Computed values

Compound, Space group, Case, Functional, Remark, Net moment [μB per atom]
Nb2OF4, "Im-3m, cubic", -, r²SCAN, the magnetic order is undecided, 0.07
BaCaVF7, "P21/c, monoclinic", -, r2SCAN+U, -, 0.20
Ni3(O2)4, "R-3, rhombohedral", -, r2SCAN+U, -, 0.10
V2O2IBr, "Pmm2, orthorhombic", -, r2SCAN+U+rVV10, -, 0.00
Nb2RuB2, "P4/mnc, tetragonal", -, HSE06, -, 0.00
FeCoSi, "Pnma, orthorhombic", -, optPBE-vdW, -, 0.73
Ba3GaO5, "I4/mcm, tetragonal", -, r²SCAN, -, 0.11
Ba2CaNpS6, "P21/c, monoclinic", -, r2SCAN+rVV10, -, 0.00
Na2FeInO4, "P2/m, monoclinic", -, r2SCAN+U, -, 0.00
Pu2Ir3Rh3B4, "P6/mmm, hexagonal", superlattice with a 1 + 1 repeat, LDA, "doubtful: differences from other cells or methods may come from unequal k-meshes, smearings or other settings", 0.86
ScW2N5, "P-3, trigonal", -, r²SCAN, the magnetic order is undecided, 0.05
YMg3Zr4, P4mm, -, r²SCAN, the magnetic order is undecided, 0.22
BaSrCuO3, "Pmmn, orthorhombic", superlattice with a 2 + 2 repeat, r2SCAN+rVV10, doubtful, 0.04
Mg3InSb5Se6S6, "Cm, monoclinic", -, r2SCANh, -, 0.00
Co4ZnSi3, "R3, rhombohedral", -2.4% (0001) biaxial strain, r²SCAN, -, 0.27
Sr3Fe2RuO9, P4/mmm, -, r2SCAN+U, -, 0.00